Task: estimate the r²SCAN result for GaNi₂Si₃ (C222₁).
Answer: reflectance (450 nm) 50 %, reflectance (550 nm) 47 %, reflectance (633 nm) 48 % and reflectance (650 nm) 48 %

Task: estimate the optB88-vdW result for ordered ZrSe₀.₂₅S₀.₇₅ (I4mm) (remark: doubtful: it includes the strain energy of another functional's geometry).
Answer: energy of mixing from ZrS and ZrSe in the P4/nmm structure 18.29 meV/atom

Q: What does HISS give for SnCeO₄ (P4/mmm) (under biaxial strain of -1.5% in the (001) plane)?
A: The lowest optical phonon at the zone centre (negative if imaginary) is -287.5 cm⁻¹.

Task: estimate the PBEsol result for rutile RuO₂ (under biaxial strain of -2.25% in the (001) plane).
Answer: lowest optical phonon at the zone centre (negative if imaginary) 166.5 cm⁻¹

Task: estimate the r2SCAN+rVV10 shifted to the HSE06 gap result for UY₂Na₃Se₆ (C2/m).
Answer: calculated onset above band gap 0.08 eV, onset of direct absorption at 10 per μm 1.68 eV, direct absorption at 589 nm 3.3 per μm and efficiency of an ideal solar cell 0.5 μm thick by direct absorption 28.9 %

Task: estimate the r²SCAN result for Ni₂MgY₂ (P4/mbm).
Answer: absorption of a small sphere in water (400 to 700 nm) 18 μm²/μm³ and absorption of a small sphere in water (700 to 1350 nm) 4.6 μm²/μm³

Task: estimate the r²SCAN result for CuAsOSe (P2₁).
Answer: mean on site force constant (Cu) 58 N/m, mean on site force constant (As) 270 N/m, mean on site force constant (O) 210 N/m and mean on site force constant (Se) 114 N/m

Task: estimate the r²SCAN result for Re₂AgO₂F₆ (C2/m).
Answer: volume 14.3 Å³/atom